Computed values

P-3m1 SrMg2Sb2 (10-11)/Pna21 BeSiN2 (100) interface; r2SCAN+rVV10 with HSE06 band edges; VBO (SrMg2Sb2 relative to BeSiN2) 2.57 eV; CBO (SrMg2Sb2 relative to BeSiN2) -2.64 eV
SrSiN2 (space group P21/c), at 600 K; r2SCAN; median v_g of heat-carrying phonons along the κ_max direction 2.5 km/s; median relaxation time τ of the heat carriers in the direction of maximum thermal conductivity 0.52 ps
trigonal RbGaSbH (space group P3m1), (11-20) slab, 4.4 Å film; HSE06; calculated direct gap E_g,dir 1.929 eV
orthorhombic CaAsP (space group Pna21); GLLB-SC; calculated E_gap 2.13 eV
tetragonal ZrAu2 (space group I4/mmm); SCAN; cell volume per atom 18.4 Å^3/atom
monoclinic BeSiAsP (space group Cc); r2SCAN with spin–orbit coupling; intrinsic thermopower along the most conductive direction at 600 K -48 uV/K; intrinsic thermopower along the most conductive direction at 900 K -19 uV/K; intrinsic Seebeck coefficient along the second most conductive axis at 600 K -137 uV/K; intrinsic Seebeck coefficient along the second most conductive axis at 900 K -78 uV/K; S (undoped, third-best conducting axis, 600 K) -187 uV/K; S (undoped, third-best conducting axis, 900 K) -61 uV/K
rhombohedral Y4Se2S (space group R-3m); r2SCAN+rVV10; D(E_F) 0.56 per eV per atom
cubic Na3AuO (space group Pm-3m); SevenNet-0 (machine-learned potential); Voigt–Reuss–Hill shear modulus 19.80 GPa; E_VRH 49.49 GPa; elastic tensor component C11 63.33 GPa; elastic tensor component C12 17.70 GPa; elastic tensor component C44 18.02 GPa; VRH Poisson's ratio 0.249
Zr5P2S4 (space group R-3m), neutral Zr vacancy (site 3 of 3), 33-atom cell, from the pure elements; HSE06+D3(BJ) (remark: doubtful: it includes the strain energy of another functional's geometry); defect formation enthalpy ΔH_f 6.46 eV
tetragonal ScIn3 (space group I4/mmm); PBEsol; calculated E_gap 0.00 eV
monoclinic KLiPdF5 (space group C2/c); r2SCAN; effective mass of holes in the [101] direction 0.21 m0; effective mass of holes in the b direction 49 m0
monoclinic V2WTe6 (space group C2/m); r2SCAN+rVV10; worst-axis resistivity scaling figure of merit ρ_0 × λ 727 ×10⁻¹⁶ Ω m²